Calculated properties

| Crystal | Symmetry | Method | ν of the strongest IR band [cm-1] | Band strength A of the most intense IR absorption [km/mol] | Total integrated IR intensity [km/mol] | ωLO,max [cm-1] |
|---|---|---|---|---|---|---|
| CrIn3Mg2S8 | #166 | r²SCAN and HSE06 | 331 | 1506 | 5697 | 396 |
| Al2HfO5 | #63 | DFT-r2SCAN | 558 | 1805 | 6999 | 932 |